Cu3ScTi3O9 (P3); r2SCAN meta-GGA; unit cell volume: 186.9 Å³; number of atoms in the cell: 16
Na4AuI5 (R-3m, #166); DFT (PBEsol); unit cell volume (hexagonal axes, Z = 3): 940.5 Å³; volume per atom: 31.35 Å³
GaAlAsSb (Pmm2, #25); PBE+D3(BJ); unit cell volume: 103.4 Å³; number of atoms in the cell: 4
Li2Ca4O5 (P-3m1, #164); r2SCAN meta-GGA; unit cell volume (Z = 2): 269.7 Å³
CsNaCd2Sb2 (P-3m1, #164); r2SCAN meta-GGA; unit cell volume (6 atoms): 197.2 Å³
ZrNiCu4 (F-43m, #216); OFR2; unit cell volume (24 atoms): 307.2 Å³
MnIr2 (Cmmm, #65); r2SCAN meta-GGA; unit cell volume: 166.8 Å³; number of atoms in the cell: 12
LiGeSbTe3 (P3m1, #156); r²SCAN+rVV10; unit cell volume: 165.9 Å³; number of formula units Z: 1; volume per atom: 27.65 Å³
BeHgSn2As4 (I-42m, #121); r2SCAN meta-GGA; unit cell volume (16 atoms): 400.6 Å³
CaPbTi2O6 (R3); r2SCAN meta-GGA; unit cell volume (hexagonal axes): 358.2 Å³; number of formula units Z: 3
FeCo6Pd2 (C2/m); DFT (PBEsol); unit cell volume (18 atoms): 208.3 Å³
LiI3O8 (P-4, #81); SevenNet-0 (machine-learned potential); unit cell volume (24 atoms): 380.0 Å³